First-principles data

HSE06 hybrid DFT gives K$_2$MnHgCl$_6$ (P$\bar{1}$) (remark: not the ground state) a unit-cell volume of 274.6 Å³ and a number of atoms in the cell of 10.

r2SCAN+rVV10 gives Yb3InC (Pm-3m) a unit-cell volume of 121.4 Å³ and a number of atoms in the cell of 5.